{"formula": "monocalcium silicate", "sg": "P2_1/c", "lab value": "CaSiO3 (pseudowollastonite, C2/c): refractive index = 1.61 (at 589 nm, in the basal plane)", "xc": "r2SCAN shifted to the HSE06 gap", "index of refraction at 37° to the a-axis for a wavelength of 589 nm": 1.68, "refractive index along the b axis at 589 nm": 1.69, "n at 589 nm along the indicatrix axis 11° from the crystallographic c axis": 1.69}
{"formula": "MgNTiZr2", "sg": "P4/mmm", "xc": "r²SCAN", "G [GPa]": 77.7, "modulus of elasticity in tension [GPa]": 195, "Poisson's ratio (μ)": 0.26, "mass density [g cm⁻³]": 5.19, "bulk modulus [GPa]": 135, "universal anisotropy index A^U": 0.12}